r2SCAN+rVV10 run on AlPSe4 [I222, orthorhombic], 300 K finished: κ_L,a = 8.3 W m⁻¹ K⁻¹, lattice thermal conductivity along the b axis = 0.55 W m⁻¹ K⁻¹, LTC along the c-axis = 0.78 W m⁻¹ K⁻¹
DFT (r2SCAN) run on MnGa2S4 [P-42m], at 600 K finished: κ_L,a = 8.0 W m⁻¹ K⁻¹, lattice thermal conductivity along the b axis = 8.0 W m⁻¹ K⁻¹, LTC along the c-axis = 4.2 W m⁻¹ K⁻¹
DFT (r2SCAN) run on Ti4CN3 [Pm-3m, cubic], 600 K (remark: metallic, and in good metals electrons carry most of the heat; by r2SCAN, their part is 43 W/(m K) at 300 K; the lattice part leaves out scattering by electrons, so may be too high) finished: lattice contribution to the thermal conductivity = 19 W m⁻¹ K⁻¹, isotopically pure lattice thermal conductivity = 19 W m⁻¹ K⁻¹, lattice contribution to the thermal conductivity with 100 nm grains = 12 W m⁻¹ K⁻¹, phononic thermal diffusivity = 4.8 mm²/s, volumetric heat capacity at constant volume = 3.93 MJ/(m³ K), anharmonic phonon line width in % of frequency (heat-capacity-weighted average) = 2.2
DFT (r2SCAN) run on InIrZrMg [F-43m, cubic], 600 K finished: lattice contribution to the thermal conductivity = 2.8 W m⁻¹ K⁻¹, isotopically pure lattice thermal conductivity = 2.9 W m⁻¹ K⁻¹, lattice contribution to the thermal conductivity with 100 nm grains = 2.4 W m⁻¹ K⁻¹, phononic thermal diffusivity = 1.3 mm²/s, volumetric heat capacity at constant volume = 2.27 MJ/(m³ K), anharmonic phonon line width in % of frequency (heat-capacity-weighted average) = 2.7